| Formula | Symmetry | System | Functional | Remark | Result |
|---|---|---|---|---|---|
| La2Rh2Zn | P4/mbm | - | r2SCAN | - | avg. Im ε_inter for λ from 800 to 2500 nm 41 |
| SrRh4Sb12 | Im-3 | - | r2SCAN | - | reflectance at 450 nm 58 %; reflectance at 550 nm 56 %; reflectance at 633 nm 53 %; reflectance at 650 nm 54 % |
| Ru5Al3 | Cmmm | - | PBEsol+DMFT | - | largest long-lived d-shell local moment in the paramagnetic state 1.037 μ_B; largest instantaneous d-shell magnetic moment 1.825 μ_B |
| ScMg4Hf | P4/mmm | - | r2SCAN | - | V_zz(Sc) -0.83 ×10²¹ V/m²; EFG asymmetry (Sc) 0.15; Sc quadrupolar coupling magnitude 4.43 MHz; highest Sc NQR frequency 0.948 MHz; V_zz(Hf) 10.0 ×10²¹ V/m²; EFG asymmetry (Hf) 0.18 |
| SrPtIn4 | Pmma | - | r2SCAN | - | reflectance at 450 nm 66 %; reflectance at 550 nm 67 %; reflectance at 633 nm 67 %; reflectance at 650 nm 67 % |
| Zr3Si(110) covered by RhTe(10-10) | - | - | r2SCAN+rVV10 | - | ideal work of separation (W_sep) 3.41 J/m²; smallest cross-interface atomic separation 2.55 Å; work function difference (RhTe minus Zr3Si) 0.982 eV |
| Zr2TaFe6 | R-3m | u: 6.3, double counting: fixed, bands: r2scan, kelvin: 600 | r2SCAN+DMFT at 600 K with U = 6.3 eV and a fixed double counting, paramagnetic | - | band gap of the paramagnetic state from DMFT 0.0 eV; largest long-time local moment (z component, paramagnetic DMFT) 0.87 μ_B; largest DMFT instantaneous on-site magnetic moment (z component) 1.99 μ_B |
| CsK2At3 | P-3m1 | - | r2SCAN+rVV10 | - | conduction-band effective mass parallel to the ab plane 0.29 m_e; m_e* along c 0.28 m_e |
| V12Al3Ge | Pmmm | - | r2SCAN | - | relative change in magnetic moment per unit volumetric strain, (dM/M)/(dV/V) 7.31; bulk modulus (K) 130 GPa |
| Y2SiO5(10-1) on top of hexagonal CdS(10-10) | - | - | r2SCAN+rVV10 with HSE06 band edges | - | valence-band edge of Y2SiO5 above that of CdS -1.81 eV; conduction-band edge of Y2SiO5 above that of CdS 2.56 eV |
| Gd3CuSiS7 | P63 | (10-10) surface, ending in S over S and Gd, from the bulk band edges | HSE06 | - | valence band maximum below the vacuum level 6.24 eV |
| SrCaGa4 | Imm2 | - | r2SCAN | - | V_zz(Sr) 3.40 ×10²¹ V/m²; EFG asymmetry (Sr) 0.13; Sr quadrupolar coupling magnitude 25.1 MHz; highest Sr NQR frequency 4.18 MHz; V_zz(Ca) 0.80 ×10²¹ V/m²; EFG asymmetry (Ca) 0.15 |
| zinc(II) selenide (ZnSe) | - | Al_{Zn}–Li_{Zn} pair | HSE06 | - | association energy (isolated defects minus complex) for Fermi energy at the valence band edge 0.42 eV; association energy (isolated defects minus complex) for Fermi energy at mid-gap 0.42 eV; association energy (isolated defects minus complex) for Fermi energy at the conduction band edge 0.42 eV; association energy (isolated defects minus complex) for neutral pair from neutral constituents 2.84 eV |
| Ba2ZnF6 | I4/mmm | - | v2-sregTM | - | computed smallest direct gap 6.090 eV |
| AlBAs2 | P-4m2 | -1% (001) biaxial strain | RS-DDH | - | computed smallest direct gap 1.294 eV |
| NaFeCmWO6 | P2_1 | - | r2SCAN+U | - | 5d-projected electron count per W site in the occupied bands 3.0; VBM-referenced center of mass of the occupied W 5d partial DOS -5.97 eV; 2p-projected electron count per O site in the occupied bands 5.0; VBM-referenced center of mass of the occupied O 2p partial DOS -4.10 eV |
| MgSn3O4 | - | sheet | LAK | - | computed bandgap energy 1.04 eV |
| Ti3AlN2 MAX phase | - | - | r2SCAN | - | ρ(300 K) 70.2 μΩ·cm |
| Cd4SeO3 | P-43m | - | vdW-DF-cx | - | aggregate shear-wave velocity V_S 1.240 km/s; Debye temperature from elastic constants 158.8 K |
| MgCr2Se4 | Fd-3m | - | r2SCAN+rVV10 | - | largest site-resolved magnetic moment 2.94 μ_B; J_s 0.46 T; ferromagnetic stabilization energy relative to the lowest competing magnetic order 14 meV per magnetic atom |
| Y3AuZn2 | P4/mmm | - | r2SCAN | - | Y 4d PDOS at E_F (states/eV/Y atom) 0.98; Au 5d PDOS at E_F (states/eV/Au atom) 0.063; Zn 3d PDOS at E_F (states/eV/Zn atom) 0.017 |
| TaN(11-20) (P-6m2) covered by Ti3Ge(101) | - | - | r2SCAN+rVV10 | - | ideal work of separation (W_sep) 4.60 J/m²; smallest cross-interface atomic separation 1.93 Å; work function difference (Ti3Ge minus TaN) -0.66 eV |
| CaFe2O4-type magnesium aluminum oxide | - | point defect Al_{i} | r2SCAN with HSE06 band edges | further charges may be stable | unpaired-spin count for q = +3 0.00; unpaired-spin count for q = +2 1; unpaired-spin count for q = +1 0.00 |
| leningradite (PbCu3V2O8Cl2) | - | - | r2SCAN | - | single-axis rms displacement u_rms (Pb, 298 K) 0.120 Å; single-axis rms displacement u_rms (Cu, 298 K) 0.093 Å; single-axis rms displacement u_rms (V, 298 K) 0.073 Å; single-axis rms displacement u_rms (O, 298 K) 0.098 Å; single-axis rms displacement u_rms (Cl, 298 K) 0.125 Å |
| Pd5Si2 | C2/c | under an applied pressure of 4 GPa | r2SCAN | - | average volume per atom 14.4 Å^3/atom |
| Ba2HfSe4 | P2_1/m | - | r2SCAN+rVV10 | - | conduction-band effective mass 0.72 m_e |
| La7O7(O3)(O2)3 | Cm | - | r2SCAN | - | average volume per atom 15.5 Å^3/atom |
| Ra3CoO5 | I4/mcm | - | r2SCAN+U | - | mean Bader charge on radium atoms 1.60 e; mean Bader charge on cobalt atoms 1.65 e; mean Bader charge on oxygen atoms -1.29 e |
| ZrSe2S | P2_1/m | - | r2SCAN+rVV10 | - | rms vibrational amplitude of S in the a direction at 298 K 0.100 Å; root-mean-square displacement of sulfur atoms along b at 298 K 0.103 Å; u_rms of S along c at 298 K 0.116 Å |
| KMgBO3 | P2_13 | - | r2SCAN | - | computed bandgap energy 5.14 eV |
| potassium triniobate (KNb3O8) | Cmcm | - | r2SCAN | - | B_0 68 GPa |
| Mg4IrPtAl2 | P-6m2 | (11-20)-oriented surface, 10.8 Å slab | r2SCAN | - | average nearest-neighbour interatomic distance 2.623 Å; distance between the top and bottom atomic planes of the slab 8.902 Å; minimum interatomic distance 2.370 Å |